formula, symmetry, system, method, calculated E_gap [eV]
monoclinic ordered Si1.5Ge0.5C3, "Cm, no. 8", under uniaxial strain of -2.4% in the [100] direction, WC, 0.3
rhombohedral Zn3CdBe3S7, "R3m, no. 160", -, PBEsol, 1.9